Simulation summary

DFT (r2SCAN) gives YScB4 (space group P6/mmm) a shear modulus G of 179 GPa, a tensile modulus of 404 GPa, a Poisson ratio of 0.13, a density of 4.43 g cm⁻³, a hydrostatic bulk modulus of 180 GPa and a universal elastic anisotropy index of 0.04.

DFT (r2SCAN) gives RhPtGe2 (space group P21/m) a shear modulus G of 81.8 GPa, a tensile modulus of 212 GPa, a Poisson ratio of 0.29, a density of 11.7 g cm⁻³, a hydrostatic bulk modulus of 169 GPa and a universal elastic anisotropy index of 0.19.

DFT (r2SCAN) gives neodymium(III) tungstate (Nd2W3O12) (space group Pbcn) a shear modulus G of 13 GPa and a tensile modulus of 34 GPa.

DFT (r2SCAN) gives Ba6PdPt2Ag (space group R3) a shear modulus G of 9.7 GPa, a tensile modulus of 25.5 GPa, a Poisson ratio of 0.32, a density of 5.77 g cm⁻³, a hydrostatic bulk modulus of 23.5 GPa and a universal elastic anisotropy index of 0.25.

DFT (r2SCAN) gives Ru2MnGe (space group Fm-3m) a shear modulus G of 127 GPa, a tensile modulus of 324 GPa, a Poisson ratio of 0.27, a density of 10.3 g cm⁻³, a hydrostatic bulk modulus of 237 GPa and a universal elastic anisotropy index of 0.10.

DFT (r2SCAN) predicts that Mg5ZrZn6 (space group Cmmm) has a shear modulus G of 30.0 GPa, a tensile modulus of 78.1 GPa, a Poisson ratio of 0.30, a density of 4.79 g cm⁻³, a hydrostatic bulk modulus of 65.5 GPa and a universal elastic anisotropy index of 3.1.

r2SCAN+rVV10 predicts that C24H24O18Yb2 (space group P-1) has a shear modulus G of 9.2 GPa, a tensile modulus of 25.0 GPa, a Poisson ratio of 0.36, a density of 2.38 g cm⁻³, a hydrostatic bulk modulus of 21.8 GPa and a universal elastic anisotropy index of 6.4.

DFT (r2SCAN) gives ScAlCO (space group P63mc) a shear modulus G of 128 GPa and a tensile modulus of 312 GPa.

Experimentally, CuTe (Pmmn) has a density of 7.1 g/cm³. r2SCAN+rVV10 predicts that vulcanite cupric telluride (space group Pmmn) has a shear modulus G of 16.1 GPa, a tensile modulus of 40.8 GPa, a Poisson ratio of 0.27, a density of 6.99 g cm⁻³, a hydrostatic bulk modulus of 25.2 GPa and a universal elastic anisotropy index of 1.1.

DFT (r2SCAN) gives Y3AlSi3 (space group Cmcm) a shear modulus G of 66.4 GPa, a tensile modulus of 161 GPa, a Poisson ratio of 0.21, a density of 4.32 g cm⁻³, a hydrostatic bulk modulus of 92.6 GPa and a universal elastic anisotropy index of 0.11.

DFT (r2SCAN) predicts that LaScCu2Ga2 (space group P-3m1) has a shear modulus G of 52.5 GPa, a tensile modulus of 131 GPa, a Poisson ratio of 0.25, a density of 6.47 g cm⁻³, a hydrostatic bulk modulus of 87.3 GPa and a universal elastic anisotropy index of 0.43.

DFT (r2SCAN) predicts that monoclinic yttrium oxytungstate has a shear modulus G of 79 GPa and a tensile modulus of 205 GPa.

r2SCAN+rVV10 gives Y2ScSb3 (space group C2/m) a shear modulus G of 40.7 GPa, a tensile modulus of 102 GPa, a Poisson ratio of 0.25, a density of 5.79 g cm⁻³, a hydrostatic bulk modulus of 67.4 GPa and a universal elastic anisotropy index of 1.1.

Experiment gives Li2(Si0.25Ge0.75)2O5 (alloy, orthorhombic, Aem2) a density of 3.27 g/cm³ (single crystal, X-ray density). DFT (r2SCAN) predicts that Li4Ge3SiO10 (space group P1) has a shear modulus G of 34.6 GPa, a tensile modulus of 87.3 GPa, a Poisson ratio of 0.26, a density of 3.23 g cm⁻³, a hydrostatic bulk modulus of 57.5 GPa and a universal elastic anisotropy index of 0.59.

DFT (r2SCAN) predicts that CuNbPtS4 (space group I-4) has a shear modulus G of 24 GPa and a tensile modulus of 57 GPa.

r2SCAN+rVV10 gives SnSb3 (space group R-3m) a shear modulus G of 20.4 GPa, a tensile modulus of 51.2 GPa, a Poisson ratio of 0.25, a density of 6.72 g cm⁻³, a hydrostatic bulk modulus of 29.4 GPa and a universal elastic anisotropy index of 2.4.

DFT (r2SCAN) predicts that Sc6CrO12 (space group R-3) has a shear modulus G of 49.7 GPa, a tensile modulus of 136 GPa, a Poisson ratio of 0.37, a density of 4.10 g cm⁻³, a hydrostatic bulk modulus of 179 GPa and a universal elastic anisotropy index of 6.1.

DFT (r2SCAN) gives WMnFe (space group R-3m) a shear modulus G of 125 GPa, a tensile modulus of 311 GPa, a Poisson ratio of 0.24, a density of 12.8 g cm⁻³, a hydrostatic bulk modulus of 201 GPa and a universal elastic anisotropy index of 0.23.

r2SCAN+rVV10 gives LaPS4 (space group I41/acd) a shear modulus G of 18.7 GPa, a tensile modulus of 48.5 GPa, a Poisson ratio of 0.30, a density of 3.35 g cm⁻³, a hydrostatic bulk modulus of 39.1 GPa and a universal elastic anisotropy index of 0.16.

r2SCAN+rVV10 predicts that C4H8Cl2NpO3 (space group C2/c) has a shear modulus G of 8.4 GPa, a tensile modulus of 21.5 GPa, a Poisson ratio of 0.28, a density of 3.22 g cm⁻³, a hydrostatic bulk modulus of 14.9 GPa and a universal elastic anisotropy index of 1.6.

r2SCAN+rVV10 predicts that HgIn2Te4 (space group P-42c) has a shear modulus G of 15 GPa and a tensile modulus of 39 GPa.

DFT (r2SCAN) gives Au6Zn8Sn (space group R-3) a shear modulus G of 24 GPa and a tensile modulus of 66 GPa.

r2SCAN+rVV10 gives UFeB4 (space group Pbam) a shear modulus G of 199 GPa and a tensile modulus of 463 GPa.

r2SCAN+rVV10 predicts that C9H10Br2N2O3 (space group P-1) has a shear modulus G of 4.1 GPa, a tensile modulus of 11.1 GPa, a Poisson ratio of 0.35, a density of 2.07 g cm⁻³, a hydrostatic bulk modulus of 11.1 GPa and a universal elastic anisotropy index of 6.6.